r²SCAN predicts that Ba<sub>2</sub>CaGa<sub>6</sub> in P6/mmm, #191 has a unit-cell volume (9 atoms) of 242.3 Å³.
r²SCAN gives YAuAgIn in Imm2, #44 a unit-cell volume of 167.3 Å³ and a number of formula units Z of 2.
r²SCAN gives SrVSi<sub>2</sub>O<sub>6</sub> in C2/c, #15 a unit-cell volume (40 atoms) of 472.0 Å³.
GGA-PBEsol predicts that RuCu<sub>2</sub>Al<sub>2</sub> in P3m1, #156 has a unit-cell volume (5 atoms) of 71.06 Å³.
PET-MAD-S 1.6 (machine-learned potential) gives Y<sub>2</sub>Cu<sub>3</sub>Al<sub>2</sub> in C2/m, #12 a unit-cell volume (Z = 2) of 254.7 Å³.
SCAN+rVV10 gives NaBiS<sub>2</sub> in R-3m, #166 a unit-cell volume (hexagonal axes, Z = 3) of 359.5 Å³ and a volume per atom of 29.96 Å³.
PET-OMAD-S (machine-learned potential) gives Cu<sub>3</sub>Bi in P6<sub>3</sub>/mmc, #194 a unit-cell volume of 124.4 Å³ and a number of formula units Z of 2.
MACE-MPA-0 (machine-learned potential) predicts that Pb<sub>2</sub>RuNbO<sub>6</sub> in P4/mmm, #123 has a unit-cell volume of 135.3 Å³ and a number of atoms in the cell of 10.
rev-vdW-DF2 gives Ta<sub>3</sub>SI<sub>3</sub>Br<sub>4</sub> in P3m1, #156 a unit-cell volume (11 atoms) of 303.3 Å³.
r²SCANh predicts that Ti<sub>2</sub>MnNi<sub>4</sub>Sb<sub>4</sub> in I-42m, #121 has a unit-cell volume of 401.3 Å³, a number of atoms in the cell of 22 and a volume per atom of 18.24 Å³.
HSE gives OsAsSe in P2<sub>1</sub>/c, #14 a unit-cell volume (12 atoms) of 210.1 Å³.
r²SCAN gives Rh<sub>2</sub>Te<sub>3</sub> in R-3, #148 a unit-cell volume (hexagonal axes) of 700.8 Å³ and a number of formula units Z of 6.
MS-B86bl gives ReNi7 in P-6m2 a unit-cell volume (8 atoms) of 87.09 Å³.
PBE+U gives Cs2K4Mn2O7 in Pc a unit-cell volume (30 atoms) of 637.2 Å³ and a volume per atom of 21.24 Å³.
r²SCAN+rVV10 predicts that BaCu<sub>6</sub>As<sub>2</sub> in P4/mmm, #123 has a unit-cell volume of 149.6 Å³ and a number of atoms in the cell of 9.
r²SCAN+rVV10 predicts that La<sub>4</sub>AsP<sub>2</sub> in Cmcm, #63 has a unit-cell volume (Z = 4) of 821.8 Å³.
r²SCAN gives HfMoZn<sub>4</sub> in F-43m, #216 a unit-cell volume (24 atoms) of 353.5 Å³.
r²SCAN-L predicts that Pd<sub>2</sub>Al in Cmc2<sub>1</sub>, #36 has a unit-cell volume (Z = 4) of 182.9 Å³.
MACE-MPA-0 (machine-learned potential) gives Ge<sub>2</sub>STe in Pm, #6 a unit-cell volume of 100.8 Å³ and a number of formula units Z of 1.
MS2 predicts that SrMg<sub>3</sub>SiN<sub>4</sub> in I4<sub>1</sub>/a, #88 has a unit-cell volume of 1788 Å³ and a number of formula units Z of 16.
GGA-PBEsol gives CuRh<sub>2</sub> in I4/mmm, #139 a unit-cell volume of 77.60 Å³, a number of atoms in the cell of 6 and a volume per atom of 12.93 Å³.
r²SCAN gives Th2Zn17 in R-3m a unit-cell volume (hexagonal axes) of 909.1 Å³, a number of formula units Z of 3 and a volume per atom of 15.95 Å³.
r²SCAN+rVV10 gives ScGeBi<sub>3</sub>S<sub>7</sub> in P3m1, #156 a unit-cell volume (Z = 1) of 288.5 Å³ and a volume per atom of 24.04 Å³.
GGA-PBE predicts that Na<sub>3</sub>Cl<sub>2</sub>I in P-3m1, #164 has a unit-cell volume (Z = 1) of 160.1 Å³ and a volume per atom of 26.68 Å³.
r²SCAN+rVV10 gives Sr<sub>2</sub>ZnTeO<sub>6</sub> in C2/m, #12 a unit-cell volume of 248.8 Å³ and a number of formula units Z of 2.
HSE06+D3(BJ) predicts that Zr<sub>2</sub>NbMoS<sub>8</sub> in Imm2, #44 has a unit-cell volume (Z = 2) of 462.2 Å³.
r²SCAN predicts that V<sub>12</sub>Re<sub>3</sub>Tc in Cmmm, #65 has a unit-cell volume (Z = 2) of 430.7 Å³.
r²SCAN+U+rVV10 gives CuPd(NO<sub>3</sub>)<sub>4</sub> in P2<sub>1</sub>, #4 a unit-cell volume (36 atoms) of 465.8 Å³ and a volume per atom of 12.94 Å³.
r²SCAN+U gives Cs<sub>2</sub>NaCrO<sub>4</sub> in P2<sub>1</sub>, #4 a unit-cell volume of 306.9 Å³ and a number of atoms in the cell of 16.
SevenNet-l3i5 (machine-learned potential) predicts that VCo<sub>5</sub>Ga<sub>6</sub> in Immm, #71 has a unit-cell volume of 295.6 Å³ and a number of formula units Z of 2.
r²SCAN+U predicts that Lu<sub>2</sub>MnTcO<sub>6</sub> in P2<sub>1</sub>/c, #14 has a unit-cell volume of 232.2 Å³ and a number of formula units Z of 2.
GGA-PBEsol predicts that Ti<sub>2</sub>TaMo<sub>2</sub> in R-3m, #166 has a unit-cell volume (hexagonal axes, Z = 3) of 239.6 Å³.